DFT results

Task: estimate the PET-OMat-S (machine-learned potential) result for C5Ta2TiW2 in No. 44.
Answer: volume of the conventional unit cell 214.8 Å³ and number of atoms in the cell 20

Q: What does r2SCANh give for Mg3Hg12RuS16 in I-43m?
A: The volume of the conventional unit cell is 1596 Å³ and the number of atoms in the cell is 64.

Q: What does HSE06 give for Al3Co2Ru in No. 123?
A: The cell volume is 71.30 Å³ and the number of atoms in the cell is 6.

Q: What does r²SCAN give for wurtz-stannite AgCd2GaSe4?
A: The cell volume V (16 atoms) is 430.1 Å³.

Task: estimate the LDA result for WTaCSi in R3m.
Answer: cell volume V (hexagonal axes) 158.3 Å³ and number of atoms in the cell 12

Task: estimate the r²SCAN result for Br10RbS2Ta2Tl3 in No. 25.
Answer: volume of the conventional unit cell (18 atoms) 564.9 Å³ and volume per atom 31.38 Å³

Task: estimate the PBEsol result for ThTlTe2Br in P21/m.
Answer: unit cell volume 380.6 Å³ and number of formula units Z 2

Q: What does r²SCAN give for BaMg4Si3 in No. 123?
A: The unit cell volume (8 atoms) is 182.6 Å³.

Task: estimate the r2SCAN+SOC result for Ga4LaMg in No. 216.
Answer: volume of the conventional unit cell 492.7 Å³ and number of formula units Z 4

Q: What does r²SCAN give for pyrite-type F2Ni?
A: The volume of the unit cell is 120.5 Å³ and the number of formula units Z is 4.

Task: estimate the PBE result for Al4N3P in No. 215.
Answer: unit-cell volume 102.9 Å³ and number of atoms in the cell 8

Q: What does WC give for Hf3Ti in No. 123?
A: The conventional cell volume is 81.29 Å³ and the number of formula units Z is 1.

Q: What does SCAN give for HgMg3O4 in No. 65?
A: The unit cell volume (16 atoms) is 170.4 Å³ and the volume per atom is 10.65 Å³.

Task: estimate the PBEsol result for FeMn2Si in No. 139 (remark: doubtful).
Answer: unit-cell volume (Z = 4) 170.6 Å³

Task: estimate the r²SCAN result for AlCu2Y in No. 225.
Answer: conventional cell volume 264.8 Å³, number of formula units Z 4 and volume per atom 16.55 Å³

Q: What does PET-OMat (a learned potential that was trained on PBE), at its own relaxed structure and not DFT's give for MnP-type GeRh?
A: The cell volume (8 atoms) is 124.2 Å³.

Q: What does r2SCAN+U give for CuNb2O6 in No. 5?
A: The conventional cell volume (Z = 6) is 599.4 Å³.

Task: estimate the LDA result for K2ClBr in R-3m.
Answer: conventional cell volume (hexagonal axes) 359.9 Å³ and number of atoms in the cell 12

Task: estimate the PBE result for BCo2Ni in No. 62.
Answer: unit cell volume (Z = 4) 149.8 Å³

Task: estimate the revPBE result for nitratine (NNaO3).
Answer: unit-cell volume (hexagonal axes, 30 atoms) 419.9 Å³

Q: What does MACE-MPA-0 (machine-learned potential) give for LiGa3 in Pm-3m?
A: The unit cell volume (4 atoms) is 67.90 Å³.

Task: estimate the r²SCAN result for In5S12Y3 in No. 11.
Answer: unit cell volume (40 atoms) 903.2 Å³ and volume per atom 22.58 Å³

Task: estimate the r2SCAN+rVV10 result for Cl2Cs2F2Zn in No. 62.
Answer: volume of the unit cell (Z = 4) 717.9 Å³

Q: What does TM give for CmO in Fm-3m (remark: not the ground state)?
A: The unit-cell volume is 119.3 Å³ and the number of atoms in the cell is 8.

Q: What does LDA give for H2NiO4Sn in No. 4?
A: The conventional cell volume (16 atoms) is 133.1 Å³.

Q: What does MACE-MPA-0 (machine-learned potential) give for Sb4TiZr3 in No. 164?
A: The unit cell volume (16 atoms) is 381.7 Å³.

Q: What does PET-OMAD-S (machine-learned potential) give for Cu5Zn6 in Immm?
A: The conventional cell volume (Z = 2) is 282.2 Å³ and the volume per atom is 12.83 Å³.

Task: estimate the PBEsol result for AsGa3P2 in No. 44.
Answer: unit cell volume (12 atoms) 250.9 Å³ and volume per atom 20.91 Å³

Q: What does r²SCAN give for CHfN2Ta2 in No. 71?
A: The unit cell volume is 134.3 Å³ and the number of formula units Z is 2.

Task: estimate the PBEsol result for NbY5Zn6 in No. 71.
Answer: volume of the unit cell (Z = 2) 490.0 Å³

Q: What does r²SCAN give for CoHoSi in No. 62?
A: The unit cell volume (12 atoms) is 196.1 Å³ and the volume per atom is 16.34 Å³.

Task: estimate the r²SCAN result for OsTaZr in No. 129.
Answer: cell volume V (Z = 2) 107.3 Å³ and volume per atom 17.89 Å³